Calculated properties

BN/Cu2WS4 heterobilayer
functional: r2SCAN+rVV10
interlayer binding energy: 13.4 meV/Å²
van der Waals gap: 3.31 Å
interface dipole: -0.112 eV

Mn2CoAl (space group No. 99)
functional: DFT-r2SCAN
ρ × λ (worst axis): 19.5 ×10⁻¹⁶ Ω m²
charge-current spin polarization Pj: -25 %

In2TeS2 (space group I41md), (110) surface, ending in In over half a plane of S and Te
functional: r2SCAN+rVV10
Δz of surface In (positive away from the slab center): -0.42 Å

MgTeO4 (space group No. 13), temperature: 600 K
functional: DFT-r2SCAN
κL along a: 5.5 W/m-K
lattice thermal conductivity along the b axis: 4.9 W/m-K
phonon thermal conductivity parallel to c: 7.3 W/m-K

Cd3SnS3Se (space group P4/mmm)
functional: SOGGA
density of electronic states g(E) within roughly 0.2 eV on either side of the Fermi level: 0.162 states/eV per atom

MnZn3O4 (space group No. 215)
functional: r2SCAN+rVV10
volume per atom: 12.0 Å^3/atom

Hf3O3N2 (space group Cm)
functional: DFT-r2SCAN
most intense Raman peak: 681 cm^-1
strongest Raman peak area as % of total spectral area: 12
absolute Raman scattering efficiency of the strongest line: 140 ×10⁻⁹ per cm per sr
spectrally integrated Raman efficiency (all bands): 1100 ×10⁻⁹ per cm per sr
average electronic dielectric constant: 5.02

FeCrTeO6 (space group P42nm)
functional: r2SCAN+U and HSE06
effective e33 along the optimum direction: 0.27 C/m2
maximum longitudinal piezoelectric strain constant: 1.2 pC/N
max. piezo charge constant d (shear mode): 2.1 pC/N
abs(dh): 0.6 pC/N
maximum longitudinal piezoelectric voltage coefficient: 11.2 mV m/N
highest electromechanical coupling constant K² (thickness mode): 0.1 %

C6HN2OS4 (space group No. 43)
functional: r2SCAN+rVV10
C_abs/V of a small sphere in water (400–700 nm): 12 μm²/μm³
C_abs/V of a small sphere in water (700–1350 nm): 1.6 μm²/μm³

Li2CuF5 (space group No. 15)
functional: r2SCAN shifted to the HSE06 gap
real part of the refractive index at 589 nm with the electric field 11° off the a axis: 1.63
real part of the refractive index for E ∥ b at 589 nm: 1.66
RI at 589 nm (11° from the c axis): 1.69

Au6Sn5 (space group No. 15)
functional: DFT-r2SCAN
volume per atom: 22.7 Å^3/atom

Y3SnCN (space group No. 164)
functional: DFT-r2SCAN
DOS at EF with SOC: 0.33 per eV per atom